First-principles data

Tl2HgCdInTa3O14 [P-1] by r2SCAN+rVV10 -> total magnetic moment per formula unit 0.00 μB
Na2Li7Mg3Au6In3Sn3 [#156] by r2SCAN+rVV10 -> total magnetic moment per formula unit 0.00 μB
Y4Te3S4 [#12] by HSEsol -> total magnetic moment per formula unit 0.00 μB
Mg2Ru2Al [#139] by r²SCAN (remark: the magnetic order is undecided) -> total magnetic moment per formula unit 0.00 μB
MoAgAsS [#160] by r2SCANh -> total magnetic moment per formula unit 0.00 μB
Cu2CdSnO4 [#164] by WC -> total magnetic moment per formula unit 0.00 μB
YCo3 [#166] by r²SCAN -> total magnetic moment per formula unit 0.00 μB
TaOsTe4 [Pmn21] by r2SCAN+rVV10 -> total magnetic moment per formula unit 0.00 μB